Formula  Symmetry  Functional  Result
AlB2-type NbB2  P6/mmm  PBEsol  unit cell volume 27.29 Å³; number of atoms in the cell 3
Al3P2Sb  I-4m2  LDA  cell volume V 270.8 Å³; number of formula units Z 2
MgRh2NiC  P4/mmm  HSE06  conventional cell volume 60.76 Å³; number of atoms in the cell 5
TaMoC2  P4/mmm  PBEsol  conventional cell volume (Z = 1) 42.33 Å³
IrIn2  Fm-3m  r2SCAN  unit cell volume 257.1 Å³; number of atoms in the cell 12
Sr3PbCu8O8  P-1  r2SCAN+U  cell volume 588.4 Å³; number of formula units Z 2; volume per atom 14.71 Å³
CsNaSe  P4/nmm  LDA  conventional cell volume (6 atoms) 183.6 Å³
PbZrO3  Pbam  PBE0  unit cell volume (40 atoms) 573.2 Å³
Pd3Ru2NiSi3  Pm  PBEsol  cell volume (Z = 1) 119.2 Å³
CsNaZrTe3  Cmcm  r2SCAN  volume of the unit cell 862.8 Å³; number of atoms in the cell 24; volume per atom 35.95 Å³
WMo2Al  P42/mmc  HSE06  volume of the conventional unit cell 120.2 Å³; number of atoms in the cell 8; volume per atom 15.02 Å³
Ni5Au  P4/mmm  MACE-MPA-0 (machine-learned potential)  conventional cell volume 73.53 Å³; number of atoms in the cell 6
YMoN3  Ama2  PBEsol  volume of the unit cell 286.9 Å³; number of formula units Z 4
Ba2ZrO4  Pbam  r2SCAN  unit cell volume (14 atoms) 237.9 Å³
SbBr3  C2/m  r2SCAN+rVV10  unit cell volume (16 atoms) 538.3 Å³
Zr2Ga3  Fdd2  r2SCAN  unit cell volume 717.6 Å³; number of atoms in the cell 40
Mg4CdS3Se2  R3m  PET-MAD-S 1.6 (machine-learned potential)  unit cell volume (hexagonal axes) 578.7 Å³; number of atoms in the cell 30; volume per atom 19.29 Å³
MgHfPd6  P4/mmm  r2SCAN  unit cell volume 124.2 Å³; number of formula units Z 1; volume per atom 15.52 Å³
Ti3Ga5  Pmmm  r2SCAN+SOC  cell volume V (Z = 1) 123.5 Å³
RuCo2NiSi8  Pmmm  PET-OMat-S (machine-learned potential)  conventional cell volume (12 atoms) 163.0 Å³
Pd4AuIn  P4/mmm  r2SCAN+rVV10  volume of the conventional unit cell (Z = 2) 189.7 Å³
HfW2NbO8  P2/m  PBEsol  cell volume (12 atoms) 139.3 Å³
CuAu-I InAlAs2  -  r2SCAN  unit cell volume 101.9 Å³; number of formula units Z 1
Cs2LiScBr6  R-3m  r2SCAN+rVV10  cell volume V (hexagonal axes, 60 atoms) 1885 Å³